Calculated properties

Compound	Symmetry	Case	Method	Maximum distance from N to its first-shell neighbors [angstrom]	Volume strain ε_V [%]
monoclinic ordered Ta0.5Nb0.5N	Cm, monoclinic	at 6 GPa	r2SCAN	2.122	-2.351